Within r2SCAN+rVV10, monoclinic LiAg3Si2O6 [C2/m] is found to have a unit cell volume of 248.2 Å³ and a number of formula units Z of 2.

Within B1WC, cubic Cs3SeO4H [P-43m] is found to have a unit cell volume of 222.2 Å³, a number of formula units Z of 1 and a volume per atom of 24.69 Å³.

Within DFT (r2SCAN), Ni2RuRe3O11F [P-1] is found to have a unit cell volume (Z = 2) of 374.4 Å³.

Within vdW-DF3-opt1, monoclinic Nb2WRu4Co [C2/m] is found to have a unit cell volume (Z = 2) of 229.4 Å³ and a volume per atom of 14.34 Å³.

trigonal Bi5SbSe4Te5 [P3m1] was studied in PBE+D3(BJ), where its volume of the conventional unit cell (15 atoms) equals 460.9 Å³.

orthorhombic Pd2Ni3PtSi4 [Amm2] was studied in DFT-PBEsol, where its unit cell volume (20 atoms) equals 249.4 Å³.

tetragonal Rb2PbF2Cl2 [I4/mmm] was studied in SevenNet-l3i5 (machine-learned potential), where its unit cell volume equals 409.9 Å³, its number of formula units Z equals 2 and its volume per atom equals 29.28 Å³.

Within SevenNet-l3i5 (machine-learned potential), orthorhombic ScMn2B6 [Immm] is found to have a unit cell volume (18 atoms) of 154.8 Å³.

Pb2SeS [C2/m] was studied in DFT-PBEsol, where its conventional cell volume equals 432.4 Å³ and its number of formula units Z equals 4.

orthorhombic Ba2AuTl [Cmcm] was studied in DFT (r2SCAN), where its conventional cell volume equals 548.8 Å³ and its number of formula units Z equals 4.

cubic MgTiNiRh [F-43m] was studied in DFT (r2SCAN), where its unit cell volume equals 224.0 Å³ and its number of formula units Z equals 4.

Within BEEF-vdW, MgZr6Al [P4/mmm] is found to have a unit cell volume of 174.3 Å³ and a number of formula units Z of 1.

orthorhombic CaNb2O4 [Pbcm] was studied in DFT (r2SCAN), where its cell volume V (28 atoms) equals 351.7 Å³.

Within r2SCAN+rVV10, trigonal InAlTeO6 [P321] is found to have a unit cell volume (27 atoms) of 293.8 Å³.

orthorhombic Pb4SnTe5 [Immm] was studied in GFN1-xTB (tight binding), where its conventional cell volume (Z = 2) equals 581.0 Å³ and its volume per atom equals 29.05 Å³.

Within DFT (r2SCAN), MgMnCo2 [P4/mmm] is found to have a unit cell volume of 49.98 Å³, a number of atoms in the cell of 4 and a volume per atom of 12.50 Å³.

cubic K2PbClF6 [Fm-3m] was studied in DFT-PBEsol, where its cell volume V equals 846.5 Å³, its number of atoms in the cell equals 40 and its volume per atom equals 21.16 Å³.

Within DFT (r2SCAN), hexagonal Sc6PdSn2 [P-62m] is found to have a unit-cell volume of 204.0 Å³, a number of formula units Z of 1 and a volume per atom of 22.67 Å³.

Within DFT (r2SCAN), tetragonal CaTa2H6 [I4/mmm] is found to have a cell volume V of 158.4 Å³ and a number of atoms in the cell of 18.

trigonal RbGeSbI6 [P312] was studied in vdW-DF2 (remark: doubtful: it relaxed to a cell whose proportions differ from the given one's by over 8%), where its conventional cell volume (Z = 1) equals 418.0 Å³.

PbFe2O4 [Ama2] was studied in DFT-PBE (remark: not the ground state), where its conventional cell volume equals 459.2 Å³ and its number of atoms in the cell equals 28.

tetragonal CaZnF4 [I4_1/a] was studied in PBE0, where its unit cell volume equals 311.0 Å³ and its number of atoms in the cell equals 24.

monoclinic AuAsTe [C2/m] was studied in r2SCAN+rVV10, where its unit cell volume equals 337.7 Å³ and its number of formula units Z equals 4.

orthorhombic Mg2CdPd3Zn2 [Immm] was studied in DFT (r2SCAN), where its volume of the unit cell (Z = 2) equals 250.0 Å³ and its volume per atom equals 15.62 Å³.